## FrRb3TeSe [I212121]
r2SCAN+rVV10 results
unit-cell volume: 1175 Å³
number of formula units Z: 4